[r²SCAN+rVV10] rhombohedral BiIn4SnSe8 [R3m]: resistivity times mean free path along worst axis = 61.6 ×10⁻¹⁶ Ω m²
[DFT (r2SCAN)] hexagonal Y2Ni2Te [P-6m2]: resistivity times mean free path along worst axis = 98.1 ×10⁻¹⁶ Ω m², spin polarisation of current = 21 %